Task: estimate the v2-sregTM result for AgMnS₂ in P6₃/mmc, No. 194 (cell parameters taken from AgNiS₂).
Answer: magnetic moment 0.50 μB/atom

Q: What does r²SCAN give for Ta₃W₅ in Im3̄m, No. 229?
A: The density is 18.36 g/cm³, the energy above competing phases is 17 meV/atom, the cohesive energy is 8.06 eV/atom and the states at Fermi level is 0.45 per eV per atom.

Task: estimate the r2SCAN+DMFT at 600 K result for Mo₂O₃ in Pbcn, No. 60 (double counting: following, bands: r2scan, kelvin: 600).
Answer: magnetic ions' share of the states at the poorer edge of the gap by DMFT, taken as 0 if there is no gap or a wide band sets it 0.00 %

Task: estimate the r²SCAN result for Au₂AlSn₂ in Cmc2₁, No. 36.
Answer: unscreened plasma energy of free electrons 3.76 eV, least unscreened plasma energy over polarisations 2.51 eV, lowest plasmon 13.08 eV, plasmonic quality −ε1/ε2 at 633 nm 0.31, sunlight absorbed by an opaque piece 37 % and daylight through a 10 nm film 21 %

Task: estimate the r2SCAN+rVV10 result for Ca₃Zn₂Bi₄ in C2/m, No. 12.
Answer: resistivity times mean free path along worst axis 93.7 ×10⁻¹⁶ Ω m²

Q: What does r²SCAN give for CaNiCuAs₂ in I4̄m2, No. 119?
A: The interband ε2 (0.5 eV) is 19, the interband ε2 (0.75 eV) is 18, the interband ε2 (1 eV) is 19, the interband ε2 (1.25 eV) is 35, the interband ε2 (1.5 eV) is 18 and the interband ε2 (2 eV) is 12.

Q: What does r2SCAN+rVV10 give for La₃SbS₆ in Cmc2₁, No. 36?
A: The field gradient Vzz (Sb) is -11.3 ×10²¹ V/m², the field gradient's asymmetry (Sb) is 0.57, the quadrupole coupling size (Sb) is 149 MHz and the highest NQR line (Sb) is 42.3 MHz.

Task: estimate the r2SCAN+rVV10 result for PbSnTe₂ in P4/mmm, No. 123.
Answer: energy above hull 8 meV/atom, cohesive energy 3.27 eV/atom, density 7.31 g/cm³ and formation energy with spin-orbit coupling -0.330 eV/atom

Task: estimate the r²SCAN result for MnCu₃Au₂ in Fddd, No. 70.
Answer: formation energy -0.10 eV/atom

Q: What does r²SCAN give for Mn2CoPt8 in C2/m?
A: The mean Bader basin volume (Mn) is 9.8 Å³, the mean Bader basin volume (Co) is 10.1 Å³ and the mean Bader basin volume (Pt) is 16.7 Å³.

Task: estimate the HSE result for CoAl₃O₆ in R3, No. 146.
Answer: formation energy -2.68 eV/atom

Task: estimate the r²SCAN result for La₂AgIrO₆ in R3̄, No. 148.
Answer: formation energy -2.17 eV/atom